| Compound | Symmetry | Functional | Remark | Result |
|---|---|---|---|---|
| CdInSbTe | R3m | r2SCAN with spin–orbit coupling | The undoped crystal's own electrons and holes change the coefficient by 10 μV/K or more up to 10¹⁸ per cm³ at 600 K and up to 10¹⁹ at 900 K, and the second set's often at heavier doping and lower temperature too. Those values, of which some even have their sign reversed, hang on the gap, and on giving electrons and holes the same relaxation time. r2SCAN usually makes a gap too narrow. HSE06 gives these bands a gap of 0.55 eV | thermopower of the undoped material at 300 K assuming DOS-proportional scattering -536 uV/K; thermopower of the undoped material at 600 K assuming DOS-proportional scattering -262 uV/K; thermopower of the undoped material at 900 K assuming DOS-proportional scattering -172 uV/K |
| B2 TiRu | - | r2SCAN with spin–orbit coupling | The undoped crystal's own electrons and holes change the coefficient by 10 μV/K or more up to 10²¹ per cm³ at 300 K, up to 10²¹ at 600 K and up to 10²¹ at 900 K, and the second set's often at heavier doping and lower temperature too. Those values hang on the overlap, and on giving electrons and holes the same relaxation time. HSE06 gives these bands no gap | thermopower of the undoped material at 300 K assuming DOS-proportional scattering 4 uV/K; thermopower of the undoped material at 600 K assuming DOS-proportional scattering 8 uV/K; thermopower of the undoped material at 900 K assuming DOS-proportional scattering 12 uV/K |
| β-RuP₄ | P1̄ | r2SCAN with spin–orbit coupling | The undoped crystal's own electrons and holes change the coefficient by 10 μV/K or more up to 10¹⁸ per cm³ at 900 K, and the second set's often at heavier doping and lower temperature too. Those values hang on the gap, and on giving electrons and holes the same relaxation time. r2SCAN usually makes a gap too narrow. HSE06 gives these bands a gap of 1.92 eV | thermopower of the undoped material at 900 K assuming DOS-proportional scattering -407 uV/K |
| CaPdTe | P6₃/mmc | HSE06 with spin–orbit coupling | - | thermopower of the undoped material at 300 K assuming DOS-proportional scattering -93 uV/K; thermopower of the undoped material at 600 K assuming DOS-proportional scattering -50 uV/K; thermopower of the undoped material at 900 K assuming DOS-proportional scattering 6 uV/K |
| SrAg₂S₂ | P3̄m1 | r2SCAN with spin–orbit coupling | - | thermopower of the undoped material at 900 K assuming DOS-proportional scattering -678 uV/K |
| BaGaSnH | P3m1 | HSE06 with spin–orbit coupling | - | thermopower of the undoped material at 600 K assuming DOS-proportional scattering 211 uV/K; thermopower of the undoped material at 900 K assuming DOS-proportional scattering 178 uV/K |
| WTe₂ | P6̄m2 | r2SCAN with spin–orbit coupling | The undoped crystal's own electrons and holes change the coefficient by 10 μV/K or more up to 10¹⁹ per cm³ at 900 K, and the second set's often at heavier doping and lower temperature too. Those values hang on the gap, and on giving electrons and holes the same relaxation time. r2SCAN usually makes a gap too narrow | thermopower of the undoped material at 600 K assuming DOS-proportional scattering 425 uV/K; thermopower of the undoped material at 900 K assuming DOS-proportional scattering 255 uV/K |
| TlSe-type TlInSe₂ | - | HSE06 with spin–orbit coupling | - | thermopower of the undoped material at 600 K assuming DOS-proportional scattering -149 uV/K; thermopower of the undoped material at 900 K assuming DOS-proportional scattering -105 uV/K |